Calculated properties

With r2SCAN+rVV10, we obtain for Rb4Sc3PaSe8 (R-3m) a site moments (Pa) of 1.09 μB.

Calculations on KSrPtO3 (C2/m) with r²SCAN yield a calculated band gap of 0.0 eV.

Calculations on AgAlGeSe4 (I-4) with r2SCAN and r2SCAN+rVV10 yield a static permittivity of 9.

With GGA-PBEsol, we obtain for LaSiNbO6 (P-31c) an energy of formation of -3.0 eV/atom.

With r²SCAN, we obtain for RuTi2 (I4/mmm) a volume of 15 Å³/atom.

Calculations on Hg7SnP4Br6 (P213) with r2SCAN+rVV10 yield a field gradient Vzz (Sn) of -11.0 ×10²¹ V/m² and a field gradient's asymmetry (Sn) of 0.00.

With PBEsol+SOC, we obtain for LuMn2O6 (P-31m) a density of states within about 0.2 eV of the Fermi level of 0.484 states/eV per atom, a largest spin moment on one atom of 2.379 μB and a largest orbital moment on one atom, in size of 0.024 μB.

Calculations on CaSbAsO6 (P312) with HSE06+BSE yield a binding energy of the lowest direct exciton of 0.872 eV, an energy of the lowest bright exciton of 4.534 eV and a refractive index at 589 nm with excitons of 1.872.

Calculations on Ti3AuN (Pm-3m) ((001) biaxial strain, ε = +3%) with r2SCAN+SOC yield a net moment of 0.2 μB/atom.

With r²SCAN, we obtain for Ca4Pd2AgAu (R-3m) a reflectance (450 nm) of 47 %, a reflectance (550 nm) of 70 %, a reflectance (633 nm) of 74 % and a reflectance (650 nm) of 74 %.

Calculations on a film of ScAl3N4(010) [wurtzite (11-20)] on CaGeN2(100) with r2SCAN+rVV10 yield a work of separation of 1.93 J/m², a shortest distance across of 1.86 Å and an interface dipole of -0.908 eV.

Calculations on Sr2CdMoO6 (P21/c) with r²SCAN yield a net moment of 0.0 μB/atom.